Computed values

[r2SCAN+U] Fe3O4 (P21/m): magnetic moment = 0.00 μB/formula unit
[r²SCAN] rhombohedral LuScO3 (R-3): magnetic moment = 0.00 μB/formula unit